Crystal & Symmetry & Functional & Remark & Result \\
\hline
Li$_8$Mn$_3$O$_{15}$Sn$_4$ & Cm & r²SCAN+U & - & unit cell volume (Z = 2) 633.0 Å³ \\
ScRhAg2 & I4/mmm & MS2 & - & volume of the unit cell 132.0 Å³; number of atoms in the cell 8 \\
Ga$_2$Ti & I4$_1$/amd & r²SCAN & - & volume of the conventional unit cell (24 atoms) 369.8 Å³ \\
HfO$_6$Pb$_2$Ti & P4/mmm & PBEsol & - & cell volume 130.0 Å³; number of formula units Z 1 \\
AuSeSrTe$_2$Y & Cmcm & r²SCAN+D3(BJ)-ATM & - & volume of the unit cell 677.3 Å³; number of formula units Z 4 \\
TlSnCl$_3$ (thallium tin trichloride) & R$\bar{3}$ & rVV10 & - & volume of the conventional unit cell (hexagonal axes, 30 atoms) 949.7 Å³ \\
BeGePAs & R3m & PET-OMat-S (machine-learned potential) & - & unit-cell volume (hexagonal axes) 227.3 Å³; number of formula units Z 3 \\
Mn2CoSn & F-43m & PBE & - & conventional cell volume (Z = 4) 230.3 Å³ \\
Hf$_3$Si$_2$ & P4/mbm & HSE06 & - & unit cell volume 178.7 Å³; number of atoms in the cell 10; volume per atom 17.87 Å³ \\
Ni$_2$P$_2$Zr & I4/mmm & PET-OMat-S (machine-learned potential) & - & volume of the conventional unit cell 130.8 Å³; number of atoms in the cell 10 \\
Ba$_2$GeO$_4$ (barium orthogermanate) & Ama2 & r²SCAN+D3(BJ)-ATM & - & cell volume (Z = 4) 497.8 Å³ \\
Pt2CdCoO4 & P2/m & MACE-MPA-0 (machine-learned potential) & - & volume of the conventional unit cell 99.48 Å³; number of atoms in the cell 8 \\
Ge3Si7 & Cm & PBEsol & - & unit cell volume 418.0 Å³; number of atoms in the cell 20 \\
Sr5Ca3N4Se & Cm & r²SCAN+D3(BJ)-ATM & - & conventional cell volume (Z = 2) 657.2 Å³ \\
AgBiBr$_6$Fr$_2$ & Fm$\bar{3}$m & r²SCAN & - & cell volume V 1475 Å³; number of atoms in the cell 40 \\
Cs2MnO3 & Cmcm & r²SCAN+U & - & cell volume V (Z = 4) 540.7 Å³ \\
AuCuGa$_2$La & I$\bar{4}$m2 & PBEsol & - & unit cell volume 192.1 Å³; number of formula units Z 2 \\
Ag$_2$Br$_6$Ru & Fm$\bar{3}$m & r²SCAN & not the ground state & volume of the conventional unit cell (36 atoms) 976.2 Å³; volume per atom 27.12 Å³ \\
Al (aluminum) & Fd$\bar{3}$m & r²SCAN & - & cell volume V (8 atoms) 219.0 Å³; volume per atom 27.38 Å³ \\
O$_2$SnZn & P4mm & PBE+D3(BJ) & doubtful & unit cell volume 67.05 Å³; number of formula units Z 1 \\
BInO$_2$ & R$\bar{3}$ & r²SCAN & - & conventional cell volume (hexagonal axes, Z = 18) 1007 Å³; volume per atom 13.99 Å³ \\
NbTa$_3$W & I4mm & r²SCAN & - & volume of the conventional unit cell 175.3 Å³; number of formula units Z 2 \\
Al$_3$Pt$_2$Ru$_4$Ti$_3$ & P$\bar{3}$m1 & MACE-MPA-0 (machine-learned potential) & - & unit cell volume (12 atoms) 172.8 Å³ \\
33R-silicon carbide & R3m & PBEsol & - & cell volume V (hexagonal axes, Z = 33) 682.1 Å³ \\